Simulation summary

compound, symmetry, method, remark, result
cubic Mg6ZrO8, #225, r²SCAN, -, energy above hull 139 meV/atom; cohesive energy 5.57 eV/atom; density 3.84 g/cm³
orthorhombic EuYAgTe3, #63, r²SCAN+rVV10, -, energy above hull 12 meV/atom; cohesive energy 4.30 eV/atom; density 6.78 g/cm³; formation energy with spin-orbit coupling -1.382 eV/atom
AcH2F, P63/mmc, r²SCAN, -, energy above hull 35 meV/atom; cohesive energy 4.21 eV/atom; density 6.93 g/cm³; formation energy with spin-orbit coupling -1.937 eV/atom
monoclinic KUO(PO4), #15, r²SCAN+U, -, energy above hull 39 meV/atom; density 5.13 g/cm³
triclinic MgIn2VO6, #1, r²SCAN+U, -, energy above hull 65 meV/atom; density 5.92 g/cm³
Rb2BeSiO4, Fddd, r²SCAN, -, energy above hull 54 meV/atom; cohesive energy 5.24 eV/atom; density 3.52 g/cm³
triclinic AgCu2SiF8, #2, r²SCAN+U, -, energy above hull 94 meV/atom; density 4.64 g/cm³
trigonal SrPrIO6, #163, r²SCAN, 4f levels left out, energy above hull 76 meV/atom; density 5.28 g/cm³; formation energy with spin-orbit coupling -1.968 eV/atom
CuHgNiF6, P42nm, r²SCAN+U, -, energy above hull 53 meV/atom; density 6.29 g/cm³; formation energy with spin-orbit coupling -1.879 eV/atom
orthorhombic Li2Co(PO4)F, #62, r²SCAN+U, -, energy above hull 0.0 meV/atom; density 3.44 g/cm³
monoclinic CsRbUSe3, #15, r²SCAN+rVV10, -, energy above hull 82 meV/atom; cohesive energy 4.10 eV/atom; density 4.96 g/cm³; formation energy with spin-orbit coupling -1.485 eV/atom
Cs2BaPbBr6, P21/c, r²SCAN+rVV10, -, energy above hull 47 meV/atom; cohesive energy 3.46 eV/atom; density 4.37 g/cm³; formation energy with spin-orbit coupling -1.850 eV/atom
monoclinic CsCdVCl6, #5, r²SCAN+U+rVV10, -, energy above hull 46 meV/atom; density 2.98 g/cm³
monoclinic Rb2CeSc2S6, #12, r²SCAN+rVV10, -, energy above hull 19 meV/atom; cohesive energy 5.02 eV/atom; density 3.29 g/cm³
orthorhombic magnesium hafnate (MgHfO3), #63, r²SCAN, -, energy above hull 201 meV/atom; cohesive energy 6.59 eV/atom; density 7.09 g/cm³; formation energy with spin-orbit coupling -3.268 eV/atom
monoclinic C12H21NO2, #9, r²SCAN+rVV10, -, energy above hull 119 meV/atom; cohesive energy 4.45 eV/atom; density 1.28 g/cm³